La₆Ga₂₄Sb₂₉ (P3̄m1); r²SCAN; bulk elastic modulus: 51 GPa
Mn₂Ga (Pnma); r²SCAN; bulk elastic modulus: 77 GPa
Cu3Au-type HfPt₃; r²SCAN; bulk elastic modulus: 252 GPa
filled skutterudite PrFe₄P₁₂; r²SCAN; bulk elastic modulus: 165 GPa
Ba₄InGe₃ (Pmm2); r²SCAN; bulk elastic modulus: 30 GPa
Ti₃Ta₂Nb₂ (C2/m); r²SCAN; bulk elastic modulus: 148 GPa
Cd₆BeS₃Te₄ (R3m); PET-MAD-S 1.6 (machine-learned potential); bulk elastic modulus: 47 GPa
NaBiW₂O₈ (P1̄); r²SCAN; bulk elastic modulus: 56 GPa